formula  symmetry  system  method  remark  result
Li2V4O11  C2/m  (100) surface  r2SCAN+U+rVV10  perhaps lowered by a distortion  surface energy σ 0.7 J/m2
AgCu2I4  P-42m  -1.2% biaxial strain in the (001) plane  r2SCAN+SOC  doubtful: the average over energy may be far from the value at the Fermi level itself, and can even change the other way  density of states N(E) averaged over approximately EF ± 0.2 eV 0.655 states/eV per atom